LiNaBi₂S₄ in P2/m, #10 was studied in DFT-PBEsol, where its mean bond length between the S site and its 6 nearest neighbours equals 2.811 Å.